Calculated properties

crystal; symmetry; theory; result
CsZrBr₃; P6₃/mmc, #194; PET-MAD-S 1.6 (machine-learned potential); conventional cell volume (10 atoms) 331.3 Å³
CuAu₂BiSe₄; I4̄2m, #121; HSE; "conventional cell volume 419.1 Å³; number of atoms in the cell 16"
rhombohedral ScCuO₂; -; GGA-PBEsol; conventional cell volume (hexagonal axes, 12 atoms) 151.3 Å³
WSSe; P6̄m2, #187; GFN1-xTB (tight binding); "conventional cell volume (6 atoms) 107.1 Å³; volume per atom 17.85 Å³"